First-principles data

| Compound | Space group | System | Theory | Computed bandgap [eV] | expt. |
|---|---|---|---|---|---|
| Ir<sub>2</sub>NiCoFe<sub>4</sub> | R-3m, #166 | - | r2SCAN meta-GGA | 0.0 | - |
| Ti<sub>3</sub>HfO<sub>8</sub> | C2/m, #12 | uniaxial [001] strain of +0.8% | r2SCAN+D3(BJ) | 2.3 | - |
| Hg<sub>7</sub>BaTe | I4/mmm, #139 | non-spin-polarized | r2SCAN+rVV10 | 0.0 | - |
| Cs2CaEuCl6 | Fm-3m | - | r2SCAN+rVV10 | 1.4 | - |
| ZnHgSeTe | P3m1, #156 | - | PBE0 | 1.1 | - |
| Ca<sub>2</sub>H<sub>3</sub>PO<sub>6</sub> | P-62m, #189 | uniaxial [0001] strain of +2.4% | DFT-LDA | 1.3 | - |
| BeZnTe<sub>2</sub> | I-42d, #122 | - | HSE06 hybrid DFT | 2.8 | - |
| zinc monoselenide | - | - | GW (G₀W₀@LDA) | 2.0 | band gap 2.8 eV (cubic) |
| dolomite-type CdMgC2O6 | R-3 | - | DFT (PBE) | 3.8 | - |
| AlYN<sub>2</sub> | P3m1, #156 | +2% biaxial strain parallel to (0001) | GW (G₀W₀@PBEsol) | 2.7 | - |